Computed values

Within r²SCAN, Y<sub>4</sub>C<sub>2</sub>TeS (P-6m2) is found to have an elastic constant (C11) of 180 GPa, an elastic constant (C12) of 54.8 GPa, an elastic constant (C13) of 56.3 GPa, an elastic constant (C33) of 206 GPa and an elastic constant (C44) of 67.9 GPa.
Within r²SCAN, intermetallic La<sub>2</sub>Au<sub>4</sub>Zn<sub>3</sub>Ga (P-4m2) is found to have an elastic constant (C11) of 141 GPa, an elastic constant (C12) of 54.9 GPa, an elastic constant (C13) of 92.0 GPa, an elastic constant (C33) of 117 GPa, an elastic constant (C44) of 19.0 GPa and an elastic constant (C66) of 0.8 GPa.